DFT results

Calculations on Th(AsO4)Cl in C2/m, monoclinic with DD-r²SCANH with spin-orbit coupling yield an excess of the smallest direct bandgap over the fundamental bandgap at the DD-r2SCANH level of 0.00 eV.
With DD-r²SCANH with spin-orbit coupling, we obtain for CsNaZrF6 in F-43m, cubic an excess of the smallest direct bandgap over the fundamental bandgap at the DD-r2SCANH level of 0.00 eV.